DFT results

hafnium oxide covered by NbRh by r2SCAN (remark: a learned potential made the glass) => separated-electrode WF 4.05 eV, work of separation with slabs frozen at the interface geometry 2.71 J m⁻²
RbGa(SeO₃)(SeO₄) (No. 166) by r2SCAN => energy above the convex hull 7 meV per atom, crystal binding energy relative to isolated atoms 3.90 eV atom⁻¹, mass density 4.11 g/cm3
BaSrNbWO₆ (No. 216) by r2SCAN+U => energy separation to the next valence band of the same spin 0.46 eV
RbPbMnCl₅ (No. 15) by r2SCAN+U+rVV10 => nearest-neighbour bond length d(Mn–Cl) 2.36 Å, nearest-neighbour bond length d(Pb–Cl) 2.77 Å, nearest-neighbour bond length d(Rb–Cl) 3.16 Å
SrLaAu₂P₂ (No. 164) by SOGGA => computed energy gap 0.00 eV
rock-salt neptunium mononitride by PBEsol+SOC => density of states within about 0.2 eV of the Fermi energy 1.909 states/eV per atom, largest on-site spin moment 2.223 Bohr magnetons, largest magnitude of the atomic orbital moment μ_L 2.319 Bohr magnetons [measured: ordered moment = 1.4 μB (for Np)]
K₂PaNp₂S₆ (No. 12) by r2SCAN+rVV10 => energy above the convex hull 34 meV per atom, crystal binding energy relative to isolated atoms 5.28 eV atom⁻¹, mass density 5.05 g/cm3, formation energy with SOC -1.887 eV atom⁻¹
Gd₂HfO₅ (No. 63), (0 0 1) surface, Gd-terminated, with O beneath by r2SCAN => displacement of surface gadolinium atoms away from the middle of the slab -0.22 Å